Calculated properties

With r2SCAN+rVV10 with HSE06 band edges, we obtain for BaPdS₂ (110)/CuScO₂ (101̄0) a valence offset (film less substrate) of 1.01 eV and a conduction offset (film less substrate) of -1.44 eV. Calculations on VTiO₄ (I4₁md) with r2SCAN+U yield a nearest neighbours (V–O) of 1.89 Å and a nearest neighbours (Ti–O) of 1.93 Å. With r2SCAN meta-GGA, we obtain for PdAs₂O₆ (P3̄1m) a rms displacement along one axis at 298 K (Pd) of 0.063 Å, a rms displacement along one axis at 298 K (As) of 0.055 Å and a rms displacement along one axis at 298 K (O) of 0.069 Å. Calculations on Cr₅O₁₂ (R3̄) with r2SCAN+U yield a density of 3.02 g/cm³ and an energy above competing phases of -7 meV/atom. Calculations on InFe₂O₄(301̄) surface (P2/c) (terminated by O (out of InO₂) over Fe, O (out of InO₂), Fe, O, InO (out of InO₂), O, Fe, O, InO (out of InO₂) and O, from the bulk band edges) with r2SCAN meta-GGA yield a surface electron affinity of 4.32 eV. With r2SCAN meta-GGA, we obtain for Si substituting for Ir in IrN2 (P21/c) (1 in 12) a lattice constant a of 4.826 Å, a lattice constant b of 4.868 Å, a lattice constant c of 4.852 Å, a mean distance from the doped site to its 6 nearest neighbours of 1.954 Å and a change in volume per atom of -1.122 %. With HSE06 hybrid DFT, we obtain for Sn₂GaAlBa₂H₂ (P3m1) (under uniaxial strain of +1.5% in the [0001] direction) a calculated band gap of 0.98 eV. Calculations on CrMnCsF₆ (P312) with HSE06 hybrid DFT yield a calculated band gap of 5.05 eV. Calculations on MoTa₂N₅ (Cmcm) with r2SCAN+rVV10 yield a density of 8.78 g/cm³, an energy above competing phases of 146 meV/atom, a cohesive energy of 6.75 eV/atom and a states at Fermi level of 0.24 per eV per atom. Calculations on Zr2TeSe3 (C2/m) with r2SCAN+rVV10 yield a states at Fermi level with spin-orbit coupling of 0.03 per eV per atom. Calculations on NbRh₃Sr₈O₁₆ (I4̄2m) with r2SCAN meta-GGA yield a density of 5.80 g/cm³. Calculations on HfCa₂S₄ (Cmmm) with r2SCAN meta-GGA yield a mean Bader basin volume (Ca) of 13.2 Å³, a mean Bader basin volume (Hf) of 12.4 Å³ and a mean Bader basin volume (S) of 33.0 Å³.